Computed values

| compound | functional | remark | result |
|---|---|---|---|
| lead tungstate (101)–gold(001) interface | r²SCAN+rVV10 | this method failed a lab check: a work of adhesion's change between two substrates | work of separation 0.530 J/m²; work of adhesion (at most twice the metal's surface energy) 0.533 J/m²; contact angle 128 degrees |
| niobium iron antimonide (100) with a BaMg2Bi2(0001) overlayer, fit 2 | r²SCAN+rVV10 | - | work of separation 1.60 J/m²; shortest distance across 2.58 Å; interface dipole -0.262 eV |
| tantalum hemicarbide (10-10) with a Pd3Te2(110) overlayer | r²SCAN+rVV10 | - | work of separation 3.83 J/m²; shortest distance across 2.13 Å; contact potential 1.13 eV |
| Sr3P2O8(01-12) with a hafnium oxide (010) (Pbca) overlayer | r²SCAN+rVV10 | - | work of separation 1.63 J/m²; shortest distance across 2.19 Å |